Calculated properties

We ran r²SCAN on AgO (silver monoxide) (Cccm, no. 66) and found that its density is 7.80 g/cm3, its energy relative to competing phases is 25 meV atom⁻¹, its crystal binding energy relative to isolated atoms is 2.99 eV per atom and its DOS at the Fermi level is 0.47 per eV per atom. Experimentally, AgO (monoclinic, P21/c) has a density of 7.713 g/cm³ (298 K, X-ray density). We ran r²SCAN+U on BiCoAsO6 (P312, no. 149) and found that its density is 7.02 g/cm3 and its energy relative to competing phases is 56 meV atom⁻¹. We ran r²SCAN on MgCuAs (P4/nmm, no. 129) and found that its density is 5.50 g/cm3, its energy relative to competing phases is 22 meV atom⁻¹ and its crystal binding energy relative to isolated atoms is 3.25 eV per atom. When CsAu5Se3 (Ibam, no. 72) is calculated with GGA-PBE, the density is 7.87 g/cm3, the energy relative to competing phases is 64 meV atom⁻¹ and the crystal binding energy relative to isolated atoms is 2.94 eV per atom. We ran r²SCAN on Ta2ReAl (Fm-3m, no. 225) and found that its density is 14.64 g/cm3, its energy relative to competing phases is 262 meV atom⁻¹, its crystal binding energy relative to isolated atoms is 6.92 eV per atom and its DOS at the Fermi level is 0.70 per eV per atom. We ran r²SCAN+rVV10 on SrIn2Bi2 (P63/mmc, no. 194) and found that its density is 6.87 g/cm3, its energy relative to competing phases is -15 meV atom⁻¹, its crystal binding energy relative to isolated atoms is 2.94 eV per atom and its DOS at the Fermi level is 0.03 per eV per atom. We ran r²SCAN on K2IrTlH6 (Fm-3m, no. 225) and found that its density is 5.68 g/cm3, its energy relative to competing phases is 31 meV atom⁻¹ and its crystal binding energy relative to isolated atoms is 2.82 eV per atom. When Cu3CdMn4O12 (Im-3, no. 204) is calculated with GGA-PBE, the density is 6.24 g/cm3, the energy relative to competing phases is 55 meV atom⁻¹ and the crystal binding energy relative to isolated atoms is 4.47 eV per atom.